DFT results

r²SCAN run on monoclinic PtAl4 (C2/m) finished: root-mean-square Fermi velocity = 5.66 10⁵ m/s, plasma frequency along a = 2.07 eV, plasma frequency along b = 2.45 eV, plasma frequency along c = 1.94 eV
r²SCAN+D3(BJ) run on orthorhombic C2H6Cl5TaTe (Cmc21), at 2 GPa finished: calculated band gap = 1.93 eV
r²SCAN+rVV10 with HSE06 band edges run on Fm-3m KCl(110) on C2/c Lu2SiO5(10-1) finished: valence offset (film less substrate) = -0.417 eV, conduction offset (film less substrate) = -0.339 eV
r²SCAN with HSE06 band edges run on α-Zn2V2O7 (C2/c), V on Zn's site finished: transition level above valence band (+3/+2) = 1.00 eV, transition level below conduction band (+3/+2) = 3.04 eV, transition level above valence band (+2/+1) = 2.05 eV, transition level below conduction band (+2/+1) = 1.98 eV, transition level above valence band (+1/0) = 3.12 eV
r²SCAN run on tetragonal TiFeAs (P4/nmm) finished: shear modulus = 69.0 GPa, Young's modulus = 179 GPa, Poisson ratio = 0.30, density = 6.90 g/cm³, hydrostatic bulk modulus = 149 GPa, universal anisotropy index = 0.91
r²SCAN+rVV10 run on TaN (11-20) [P-62m]/zinc-blende AlSb (100) interface finished: shortest distance across = 1.89 Å
HSE06 run on trigonal Al14Si3N18 (P3m1) finished: calculated least direct gap = 4.48 eV
HSE06 run on Li2O2 (P-62m), Li vacancy, site 3g at 0.64 0 0.5 (remark: further charges may be stable) finished: transition level above valence band (0/-1) = 0.83 eV, transition level below conduction band (0/-1) = 3.40 eV
r²SCAN+rVV10 run on A15 Nb3Au (110)/rhombohedral ZnTiO3 (10-14) interface finished: shortest distance across = 2.12 Å, interface dipole = -0.13 eV
LMBJ run on tetragonal CuIn2BiSe2 (I-4m2) finished: calculated band gap = 0.00 eV
PBEsol run on rhombohedral HfNbC2 (R-3m) finished: resistivity from phonons at 300 K (in the basal plane) = 18.83 μΩ cm, resistivity from phonons at 300 K (along c) = 16.59 μΩ cm, electron-phonon coupling constant λ = 0.536, electrons' mean free path at 300 K = 6.084 nm
r²SCAN+U run on monoclinic MgFeGe2O6 (P21/c) finished: electron mass (along c) = 0.36 m_e, electron mass (normal to the bc plane) = 0.40 m_e, electron mass (along b) = 0.41 m_e
r²SCAN run on monoclinic PtRhF6 (C2) finished: Curie Weiss temperature = -40 K
OFR2 run on Sr3NbFe2O9 (P-3m1) finished: volume = 11.7 Å³ per atom
r²SCAN run on HfTcRhSn (F-43m) finished: reflectance (450 nm) = 50 %, reflectance (550 nm) = 51 %, reflectance (633 nm) = 53 %, reflectance (650 nm) = 53 %
r²SCAN+rVV10 run on Cs2Ge2SiO7 (P1) finished: calculated band gap = 3.59 eV